Calculated properties

We ran DFT-r2SCAN on Nb2Co3Pt2 [C2/m] and found that its energy above hull is 88 meV/atom, its cohesive energy is 5.80 eV/atom, its states at Fermi level is 0.65 per eV per atom, its unenhanced Sommerfeld coefficient is 10.64 mJ/(mol K²), its density is 12.83 g/cm³ and its formation energy with spin-orbit coupling is -0.315 eV/atom.
We ran DFT-r2SCAN on YCuSn3 [Pbcm] and found that its energy above hull is 79 meV/atom, its cohesive energy is 3.89 eV/atom, its states at Fermi level is 0.45 per eV per atom, its unenhanced Sommerfeld coefficient is 5.25 mJ/(mol K²), its density is 7.28 g/cm³ and its formation energy with spin-orbit coupling is -0.329 eV/atom.
We ran DFT-r2SCAN on Ni6ZnAl8 [R-3] and found that its energy above hull is 33 meV/atom, its cohesive energy is 4.45 eV/atom, its states at Fermi level is 0.26 per eV per atom, its unenhanced Sommerfeld coefficient is 9.2 mJ/(mol K²) and its density is 5.19 g/cm³.
When CoSi64 [P-43m] is calculated with DFT-r2SCAN, the energy above hull is 43 meV/atom, the cohesive energy is 4.64 eV/atom, the states at Fermi level is 0.04 per eV per atom, the unenhanced Sommerfeld coefficient is 5.8 mJ/(mol K²) and the density is 2.39 g/cm³.
When Fe8Sn2B3 [Pmmn] is calculated with DFT-r2SCAN, the energy above hull is 127 meV/atom, the cohesive energy is 4.84 eV/atom, the states at Fermi level is 0.50 per eV per atom, the unenhanced Sommerfeld coefficient is 15.2 mJ/(mol K²), the density is 7.89 g/cm³ and the formation energy with spin-orbit coupling is -0.041 eV/atom.
We ran DFT-r2SCAN on FeCoIr2 [I4/mmm] and found that its energy above hull is 69 meV/atom, its cohesive energy is 5.96 eV/atom, its states at Fermi level is 0.88 per eV per atom, its unenhanced Sommerfeld coefficient is 8.28 mJ/(mol K²), its density is 16 g/cm³ and its formation energy with spin-orbit coupling is -0.052 eV/atom.
When Ni2Zr3B2N3 [I4/mmm] is calculated with DFT-r2SCAN, the energy above hull is 51 meV/atom, the cohesive energy is 6.60 eV/atom, the states at Fermi level is 0.28 per eV per atom, the unenhanced Sommerfeld coefficient is 6.7 mJ/(mol K²) and the density is 7.10 g/cm³.
When Ti4V3Mo4 [C2/m] is calculated with DFT-r2SCAN, the energy above hull is 40 meV/atom, the cohesive energy is 5.09 eV/atom, the states at Fermi level is 0.93 per eV per atom, the unenhanced Sommerfeld coefficient is 24.2 mJ/(mol K²) and the density is 7.15 g/cm³.
When VSnSb [Fmmm] is calculated with DFT-r2SCAN, the energy above hull is 68 meV/atom, the cohesive energy is 3.61 eV/atom, the states at Fermi level is 0.34 per eV per atom, the unenhanced Sommerfeld coefficient is 2.37 mJ/(mol K²), the density is 7.77 g/cm³ and the formation energy with spin-orbit coupling is -0.112 eV/atom.
When Sr3SnBi3 [Pnma] is calculated with r²SCAN+rVV10, the energy above hull is 31 meV/atom, the cohesive energy is 3.27 eV/atom, the states at Fermi level is 0.11 per eV per atom, the unenhanced Sommerfeld coefficient is 1.82 mJ/(mol K²), the density is 6.50 g/cm³ and the formation energy with spin-orbit coupling is -0.831 eV/atom.
We ran r²SCAN+rVV10 on Ce2Pb3Bi3 [Pmmm] and found that its energy above hull is 36 meV/atom, its cohesive energy is 3.74 eV/atom, its states at Fermi level is 0.73 per eV per atom, its unenhanced Sommerfeld coefficient is 13.76 mJ/(mol K²), its density is 10.66 g/cm³ and its formation energy with spin-orbit coupling is -0.550 eV/atom.
When Hf2ZrRh4Si4 [Immm] is calculated with DFT-r2SCAN, the energy above hull is 9 meV/atom, the cohesive energy is 6.43 eV/atom, the states at Fermi level is 0.48 per eV per atom, the unenhanced Sommerfeld coefficient is 12.3 mJ/(mol K²), the density is 9.50 g/cm³ and the formation energy with spin-orbit coupling is -1.080 eV/atom.